According to r2SCAN, the thorium platinum arsenide ThPtAs [P3m1, #156] has a VLT (10 nm film) of 27 %, a hyperbolic bandwidth of 0.31 eV and an interband ε_2 averaged over 800–2500 nm of 6.6.
At the r2SCAN level, Mg2ScS3 [P-3m1] shows a VLT (10 nm film) of 89 %, a hyperbolic bandwidth of 0.91 eV and an interband ε_2 averaged over 800–2500 nm of 0.25.
According to r2SCAN, the scandium hafnium indium carbide Sc₂HfInC [P4/mmm, #123] has a VLT (10 nm film) of 21 %, a hyperbolic bandwidth of 0.00 eV and an interband ε_2 averaged over 800–2500 nm of 3.8.
At the r2SCAN level, Sc2Mg6Zr [P6/mmm] shows a VLT (10 nm film) of 32 %, a hyperbolic bandwidth of 0.00 eV and an interband ε_2 averaged over 800–2500 nm of 36.
At the r2SCAN level, the yttrium copper phosphide YCuP [P6̄m2, #187] shows a VLT (10 nm film) of 23 %, a hyperbolic bandwidth of 0.00 eV and an interband ε_2 averaged over 800–2500 nm of 0.84.
According to r2SCAN, Y₆CO₃N₂ [C2/m, #12] has a VLT (10 nm film) of 87 %, a hyperbolic bandwidth of 0.00 eV and an interband ε_2 averaged over 800–2500 nm of 0.44.
According to r2SCAN, the barium tantalum oxide BaTa₅O₈ [P4/m, #83] has a VLT (10 nm film) of 42 %, a hyperbolic bandwidth of 0.00 eV and an interband ε_2 averaged over 800–2500 nm of 3.2.
According to r2SCAN, the yttrium scandium sulfide Y₅ScS₆ [C2/m, #12] has a VLT (10 nm film) of 76 %, a hyperbolic bandwidth of 0.00 eV and an interband ε_2 averaged over 800–2500 nm of 2.9.
At the r2SCAN level, intermetallic Ca₃Mg₂Ag₇ [R3̄m, #166] shows a VLT (10 nm film) of 52 %, a hyperbolic bandwidth of 0.00 eV and an interband ε_2 averaged over 800–2500 nm of 34.
At the r2SCAN level, the magnesium niobium oxide MgNb₅O₈ [P4/m, #83] shows a VLT (10 nm film) of 35 %, a hyperbolic bandwidth of 0.00 eV and an interband ε_2 averaged over 800–2500 nm of 5.7.